We ran HSE06+SOC on the interface of InₓGa₁₋ₓP (x = 0.375) with InₓGa₁₋ₓP (x = 0.625), (001) orientation, at the in-plane lattice constant of GaAs and found that its electron barrier from the first layer into the second is -0.184 eV, its hole barrier from the first layer into the second is -0.022 eV, its calculated first layer's gap is 1.951 eV and its calculated second layer's gap is 1.745 eV.
When ZnS0.625Te0.375/Hg0.125Zn0.875Se on GaAs(001) is calculated with HSE06+SOC, the electron barrier from the first layer into the second is -0.476 eV, the hole barrier from the first layer into the second is 0.294 eV, the calculated first layer's gap is 2.030 eV and the calculated second layer's gap is 1.847 eV.